When tetragonal Li3ScCd4 (space group P4/mmm) is calculated with r²SCAN, the real relative permittivity (n² − k²) at 633 nm is -8.6 and the ε″(633 nm) is 14.